DFT results

- Mn2Co4GaGe in R-3m, rhombohedral: r2SCAN+DMFT at 600 K with a fixed double counting, paramagnetic, with an assumed rate for phonons DMFT-calculated specific electrical resistance at 600 K 190.9 micro-ohm cm, Seebeck coefficient S of the paramagnetic phase at T = 600 K from DMFT -9 uV/K
- Mn3Te in Cmcm, orthorhombic, double counting: fixed, bands: r2scan, kelvin: 600: r2SCAN+DMFT at 600 K with a fixed double counting, paramagnetic, with an assumed rate for phonons DMFT-calculated specific electrical resistance at 600 K 278 micro-ohm cm, Seebeck coefficient S of the paramagnetic phase at T = 600 K from DMFT -6 uV/K